Calculations on Ca2 Ge4 Ni1 Pt3 [P-4m2, no. 115] with DFT-r2SCAN yield a ρ × λ (worst axis) of 69.5 ×10⁻¹⁶ Ω m². With DFT-r2SCAN, we obtain for SrCa6Rh [C2/c] a ρ × λ (worst axis) of 38.3 ×10⁻¹⁶ Ω m². With DFT-r2SCAN, we obtain for Bi1 Rh4 Sn3 Sr2 [P-4m2, no. 115] a ρ × λ (worst axis) of 56.6 ×10⁻¹⁶ Ω m². With DFT-r2SCAN, we obtain for Ca3 Ga2 Ge1 Si1 [Imm2, no. 44] a ρ × λ (worst axis) of 187 ×10⁻¹⁶ Ω m².